First-principles data

With r²SCAN, we obtain for monoclinic Mg2CaCs2S4 [C2/m, #12] a lowest optical phonon at the zone centre (negative if imaginary) of 40.40 cm⁻¹, a mean electronic relative permittivity of 3.717 and a long-wavelength refractive index (mean over directions) of 1.928.